{"formula": "Cr3 Ge2 Mo2 V1", "sg": "#5", "xc": "MACE-MPA-0 (machine-learned potential)", "energy of mixing ΔE_mix (reference states: Cr3Mo3Ge2 and V3Cr3Ge2, both in space group R32) [meV per atom]": -1.151}